First-principles data

[r2SCAN+D3(BJ)] rhombohedral ordered Mg0.4Cd0.6Se0.6Te0.4 [R3m, #160]: directional harmonic mean hole mass ⟨1/m_h*⟩⁻¹ = 0.350 m0